Calculated properties

We ran r2SCAN meta-GGA on CrRu3Ir12 in P4/mmm and found that its cohesive energy including spin-orbit coupling is 6.24 eV atom⁻¹.
When monoclinic Rb3Na2IrO6 in C2/m, no. 12 is calculated with r2SCAN meta-GGA, the cohesive energy including spin-orbit coupling is 3.64 eV atom⁻¹.
When MgTaF6 in C2/m is calculated with r2SCAN meta-GGA, the cohesive energy including spin-orbit coupling is 5.29 eV atom⁻¹.
When cubic Sc2Ir2O7 in Fd-3m, no. 227 is calculated with r2SCAN meta-GGA, the cohesive energy including spin-orbit coupling is 5.90 eV atom⁻¹.